{"compound": "CdZnGe2O6", "space_group": "R3", "method": "PBE", "unit cell volume (hexagonal axes) [Å³]": 336.1, "number of formula units Z": 3}
{"compound": "BrOSb", "space_group": "P4/nmm", "method": "r2SCAN+D3(BJ)", "cell volume V (Z = 2) [Å³]": 118.4}
{"compound": "Cr2NaO13Ti6", "space_group": "R-3", "method": "PBE+U", "conventional cell volume (hexagonal axes) [Å³]": 739.9, "number of atoms in the cell": 66}
{"compound": "AgMgSe4Zn2", "space_group": "Ama2", "method": "r2SCAN", "volume of the unit cell (Z = 4) [Å³]": 781.7}
{"compound": "Cu2O3Ti", "space_group": "Cm", "method": "r2SCAN", "unit cell volume [Å³]": 278.4, "number of formula units Z": 4}
{"compound": "B5CRb", "space_group": "P4mm", "method": "r2SCAN", "unit cell volume (Z = 1) [Å³]": 72.73}
{"compound": "K4SSe", "space_group": "R-3m", "method": "PBEsol", "unit cell volume (hexagonal axes) [Å³]": 628.1, "number of atoms in the cell": 18}
{"compound": "Co3Fe2", "space_group": "R-3m", "method": "r2SCAN", "unit cell volume (hexagonal axes, 15 atoms) [Å³]": 169.7, "volume per atom [Å³]": 11.31}
{"compound": "Ag12Al17", "space_group": "I-43m", "method": "r2SCAN", "cell volume V (Z = 2) [Å³]": 979.0}
{"compound": "Bi2Ge2PoTe4", "space_group": "P3m1", "method": "r2SCAN+D4", "conventional cell volume (Z = 1) [Å³]": 290.1, "volume per atom [Å³]": 32.23}
{"compound": "BrCu16PSe23Sn8Te7Zn8", "space_group": "Cm", "method": "HSEsol", "cell volume V (Z = 2) [Å³]": 3059}
{"compound": "HfSi4TaZr2", "space_group": "Pmmm", "method": "PBEsol", "unit cell volume [Å³]": 135.0, "number of atoms in the cell": 8}
{"compound": "Cl2K", "space_group": "C2/m", "method": "rev-vdW-DF2", "unit-cell volume [Å³]": 374.2, "number of formula units Z": 4}
{"compound": "Br2La2NaZn5", "space_group": "R-3m", "method": "r2SCAN", "unit cell volume (hexagonal axes) [Å³]": 684.6, "number of formula units Z": 3, "volume per atom [Å³]": 22.82}
{"compound": "Br3ClK4", "space_group": "Im-3m", "method": "r2SCAN+D4", "conventional cell volume [Å³]": 478.8, "number of formula units Z": 2}
{"compound": "Ca2LaN2Na5", "space_group": "Cm", "method": "vdW-DF-cx", "volume of the unit cell [Å³]": 1735, "number of formula units Z": 6, "volume per atom [Å³]": 28.92}